Calculated properties

We ran r2SCAN on Ca4HgSn2 [R-3m] and found that its unit-cell volume (hexagonal axes, 21 atoms) is 660.0 Å³ and its volume per atom is 31.43 Å³.